Computed values

r2SCAN+rVV10 gives EuCd2I6 [R-3m] a m_e* of 0.69 mₑ.
DFT (r2SCAN) predicts that cubic YRh4Cd [F-43m] has a calculated density of 10.04 g/cm^3, a decomposition energy (negative if stable) of -7 meV per atom, a cohesive energy E_c of 4.95 eV atom⁻¹ and an electronic DOS g(E_F) of 0.76 per eV per atom.